Formula & Space group & Functional & Result \\
\hline
Sc$_6$Sb$_5$Se & C2/m, #12 & r2SCAN & unit cell volume (Z = 2) 590.4 Å³ \\
Sr2CuAuO4 & C2/m & LDA & unit cell volume 226.9 Å³; number of formula units Z 2 \\
HfMo$_4$C$_5$ & P6$_3$/mmc, #194 & r2SCAN & unit cell volume 213.8 Å³; number of formula units Z 2; volume per atom 10.69 Å³ \\
Zn$_2$BTaAs$_4$ & I$\bar{4}$, #82 & PBEsol & volume of the unit cell (16 atoms) 325.0 Å³ \\
Mg$_5$S$_2$Te$_3$ & I$\bar{4}$m2, #119 & PET-OMAD-S (machine-learned potential) & cell volume V 569.1 Å³; number of formula units Z 2 \\
Be$_2$AlRh$_3$ & P$\bar{3}$m1, #164 & LDA & unit cell volume (6 atoms) 66.93 Å³; volume per atom 11.15 Å³ \\
NaGdAg6O8 & Pm-3 & r2SCAN & cell volume V 215.4 Å³; number of formula units Z 1 \\
Mg$_3$Ga$_8$TeO$_{18}$ & P3, #143 & r2SCAN & volume of the unit cell 298.5 Å³; number of formula units Z 1; volume per atom 9.950 Å³ \\
cotunnite hafnium(IV) oxide & Pnma, #62 & r2SCAN & unit-cell volume 117.2 Å³; number of atoms in the cell 12 \\
NaRuO3 & R-3 & r2SCAN & volume of the conventional unit cell (hexagonal axes, 30 atoms) 367.8 Å³ \\
RbAgPo & P4/nmm & PET-MAD-S 1.6 (machine-learned potential) & unit cell volume (Z = 2) 209.8 Å³ \\
tetragonal sodium tetrathiophosphate & P$\bar{4}$2$_1$c, #114 & PBEsol & volume of the conventional unit cell (16 atoms) 334.1 Å³; volume per atom 20.88 Å³ \\
WC2 & R-3m & r2SCAN & unit cell volume (hexagonal axes, Z = 6) 164.8 Å³ \\
InNbO4 & P2/c & r2SCAN & unit-cell volume (12 atoms) 145.2 Å³ \\
CoIn & P6/mmm, #191 & r2SCAN & conventional cell volume (6 atoms) 106.5 Å³; volume per atom 17.75 Å³ \\
Ti5Mn4 & P-31m & r2SCAN & conventional cell volume 270.5 Å³; number of atoms in the cell 18; volume per atom 15.03 Å³ \\